First-principles data

| compound | symmetry | system | theory | theoretical E$_{g}$ [eV] |
|---|---|---|---|---|
| SrCaRu$_{2}$Ge$_{2}$ | P4mm, tetragonal | - | HSE06 hybrid DFT | 0.0 |
| HfPtO$_{4}$ | Cmmm, orthorhombic | started as P2/m | r2SCAN+rVV10 | 0.9 |
| C$_{8}$H$_{8}$N$_{2}$O$_{3}$ | P$\bar{1}$, triclinic | - | HSE06 hybrid DFT | 3.9 |
| Cs$_{2}$RbAl$_{3}$Si$_{3}$ | P6$_{3}$/mcm, hexagonal | - | r2SCAN meta-GGA | 0.4 |
| ordered Mg$_{0.25}$Zn$_{0.75}$ | Pmmn, orthorhombic | - | r2SCAN meta-GGA | 0.0 |
| InAlO$_{3}$ | Pnma, orthorhombic | - | HSE06 hybrid DFT | 4.1 |
| Ca$_{8}$IrAu$_{2}$ | Cm, monoclinic | - | r2SCAN meta-GGA | 0.0 |
| CuZn$_{2}$AsO$_{6}$ | C2/c, monoclinic | - | HSE06 hybrid DFT | 2.4 |